DFT results

Compound	Space group	Theory	Remark	Result
C6H6FeN3O2S	P-1, #2	r2SCAN+rVV10	-	E_above_hull 400 meV/atom; cohesive energy 4.74 eV per atom; mass density 1.94 g/cm3
Er2CeNa3S6	C2/m, #12	DFT (r2SCAN)	4f levels left out	E_above_hull 7 meV/atom; mass density 4.42 g/cm3; net magnetisation (Er-4f moments not included) 0.00 μB per formula unit
Ca2Te3O8	C2/c, #15	DFT (r2SCAN)	-	E_above_hull 16 meV/atom; cohesive energy 4.48 eV per atom; mass density 4.07 g/cm3; spin-orbit-corrected formation energy per atom -1.877 eV per atom
LaKTeSe	R3m, #160	r2SCAN+rVV10	-	E_above_hull 11 meV/atom; cohesive energy 4.50 eV per atom; mass density 4.57 g/cm3; spin-orbit-corrected formation energy per atom -1.907 eV per atom